| Formula | Symmetry | Functional | Remark | Result |
|---|---|---|---|---|
| RbIBr | I4/mmm | r²SCAN+rVV10 | - | calculated minimum direct band gap 2.19 eV; calculated E_gap with SO coupling 1.91 eV |
| InFeCl6 | P-1 | r²SCAN+rVV10 | doubtful: the result may have an error that comes from the set-up or the analysis | max. atomic spin moment m_s 4.014 μ_B |
| AgCdInSe3 | C2221 | HSE06 | - | calculated minimum direct band gap 1.07 eV |
| potassium hydride (100) (Fm-3m)/calcium fluoride (111) (Fm-3m) heterostructure | - | r²SCAN+rVV10 with HSE06 band edges | - | valence-band offset (film minus the substrate) 4.93 eV; conduction-band offset (film minus the substrate) -0.0583 eV |